Calculated properties

ScY₃Si₂C (Immm, orthorhombic) was studied in DFT (r2SCAN), where its unit cell volume (Z = 2) equals 309.3 Å³.
BiInLi₂ (Fm3̄m, cubic) was studied in r2SCAN+rVV10, where its unit cell volume (16 atoms) equals 347.4 Å³ and its volume per atom equals 21.71 Å³.
NaPuO₅C (P6₃/mmc, hexagonal) was studied in DFT (r2SCAN), where its unit cell volume equals 203.8 Å³, its number of atoms in the cell equals 16 and its volume per atom equals 12.74 Å³.
Be2Zn3Se4Te (R3m) was studied in PET-MAD-S 1.6 (machine-learned potential), where its unit cell volume (hexagonal axes, Z = 3) equals 648.8 Å³ and its volume per atom equals 21.63 Å³.
Within DFT-PBEsol, Cd₄Rh₂Mn (P4/mmm, tetragonal) is found to have a unit cell volume of 125.6 Å³ and a number of atoms in the cell of 7.
Within LDA+U, ZnCdTe2 (Pmc21) is found to have a unit cell volume of 239.3 Å³ and a number of formula units Z of 2.
CaBiSbB2O7 (R3) was studied in MACE-MPA-0 (machine-learned potential), where its unit cell volume (hexagonal axes) equals 468.0 Å³ and its number of atoms in the cell equals 36.
In₄CdZn₃Mg₄ (P4̄3m, cubic) was studied in DFT (r2SCAN), where its unit cell volume equals 269.0 Å³ and its number of atoms in the cell equals 12.
ScGaO₃ (R32, rhombohedral) was studied in DFT-PBEsol, where its unit cell volume (hexagonal axes, 30 atoms) equals 320.4 Å³.
Within DFT-PBEsol, NiHf₄Sb (P4/mcc, tetragonal) is found to have a unit cell volume (Z = 2) of 235.5 Å³.
Within DFT (LDA), ZnPb₂O₂BrCl (Cm, monoclinic) is found to have a unit cell volume of 272.7 Å³, a number of formula units Z of 2 and a volume per atom of 19.48 Å³.
CaSnO3 (R-3) was studied in hybrid DFT (HSE06), where its unit cell volume (hexagonal axes) equals 400.5 Å³, its number of atoms in the cell equals 30 and its volume per atom equals 13.35 Å³.
Cu₂Mg₂Ba (I4/mmm, tetragonal) was studied in SG4, where its unit cell volume equals 228.6 Å³ and its number of atoms in the cell equals 10.
Nb₃InO₉ (P2₁/m, monoclinic) was studied in DFT (r2SCAN), where its unit cell volume (Z = 2) equals 313.0 Å³.
Within PET-OMat-S (machine-learned potential), SnTeO₄ (Cmmm, orthorhombic) is found to have a unit cell volume (12 atoms) of 165.0 Å³ and a volume per atom of 13.75 Å³.
Cr2MnB12 (Pnnm) was studied in DFT (r2SCAN), where its unit cell volume equals 217.8 Å³ and its number of atoms in the cell equals 30.
Within r2SCAN+rVV10, CeLi₂P₂ (P3̄m1, trigonal) is found to have a unit cell volume (5 atoms) of 98.40 Å³.
Within r2SCAN+rVV10, LiCdBO3 (P-6) is found to have a unit cell volume of 192.2 Å³ and a number of atoms in the cell of 18.
Cs3Na2I5 (Immm) was studied in r2SCAN+rVV10, where its unit cell volume (20 atoms) equals 868.0 Å³.
Al₃AgNi₂ (P3m1, trigonal) was studied in DFT (r2SCAN), where its unit cell volume equals 82.75 Å³ and its number of atoms in the cell equals 6.
AlGa₂Tl₂Sb₅ (R3m, rhombohedral) was studied in DFT (r2SCAN), where its unit cell volume (hexagonal axes) equals 967.2 Å³, its number of atoms in the cell equals 30 and its volume per atom equals 32.24 Å³.
TiW4Si3 (I4/mcm) was studied in DFT (r2SCAN), where its unit cell volume equals 459.8 Å³ and its number of formula units Z equals 4.
Within r2SCAN+rVV10, GaS₂ (Ima2, orthorhombic) is found to have a unit cell volume of 3253 Å³ and a number of formula units Z of 48.
AlSe (R3m) was studied in MACE-MPA-0+D3(BJ) (machine-learned potential), where its unit cell volume (hexagonal axes) equals 294.4 Å³ and its number of atoms in the cell equals 12.
Within r2SCAN+D4, CaBa₂B₂O₆ (C2/m, monoclinic) is found to have a unit cell volume (22 atoms) of 301.7 Å³ and a volume per atom of 13.71 Å³.
Y₂Te₂Se (R3̄m, rhombohedral) was studied in optB86b-vdW, where its unit cell volume (hexagonal axes, 15 atoms) equals 469.8 Å³.
Within DFT-PBEsol, kesterite SnCdAg₂Se₄ is found to have a unit cell volume (16 atoms) of 434.7 Å³.
Within r2SCAN+rVV10, ZnMg₂As₂ (Ibca, orthorhombic) is found to have a unit cell volume of 1772 Å³ and a number of atoms in the cell of 80.
MgLi₄Se₃ (Imm2, orthorhombic) was studied in hybrid DFT (HSE06), where its unit cell volume equals 328.0 Å³ and its number of formula units Z equals 2.
Within CHGNet 0.3.0 (machine-learned potential), HfNi2Al5 (I4/mmm) is found to have a unit cell volume of 232.5 Å³ and a number of atoms in the cell of 16.
Mg₅SSe₄ (R3m, rhombohedral) was studied in DFT-PBEsol, where its unit cell volume (hexagonal axes, 30 atoms) equals 761.8 Å³ and its volume per atom equals 25.39 Å³.
Within DFT (r2SCAN), stannite SnCdCu₂Se₄ is found to have a unit cell volume (Z = 2) of 392.8 Å³ and a volume per atom of 24.55 Å³.